| compound | space group | system | theory | remark | result |
|---|---|---|---|---|---|
| orthorhombic Ba4GaTaO8 | Cmmm | absolute temperature 600 K | DFT (r2SCAN) | - | median free path (heat carriers) 14 nm; median speed (heat carriers) 2.4 km/s; median lifetime (heat carriers) 4.9 ps |
| TiTa(PO4)3 | R3c | - | DFT (r2SCAN) | - | electron Frohlich coupling 7.39; mean longitudinal polar phonon 92 meV |
| moissanite-6H (silicon carbide) | - | - | hybrid DFT (HSE06) | - | magnetic moment 0.0 μB/atom |
| GeSiO4 | P-421m | +0.8% biaxial strain in the (100) plane | rigid-ion Morse (force field) | - | volume 9 Å³/atom |
| BaPdTe | I41md | Se on Te's site, in the growth that favours it most | r2SCAN+rVV10 with HSE06 band edges | - | formation energy with Fermi level at valence band top (charge 0) 0.53 eV; formation energy with Fermi level at valence band top (charge -1) 1.81 eV |
| amorphous As32Ge19S28Te21 | - | - | r2SCAN+rVV10 | a learned potential made the glass | density 4.291 g/cm³; Young's modulus 21.276 GPa; mean coordination 2.713; mean bond length 2.442 Å; formation energy -0.051 eV/atom |
| monoclinic Fr2Na3I5 | C2/m | - | DFT (PBEsol) | - | mean distance from I to its 2 nearest neighbours 3.152 Å |
| monoclinic Zr4Zn2O | C2/m | - | DFT (r2SCAN) | - | bulk modulus 131 GPa |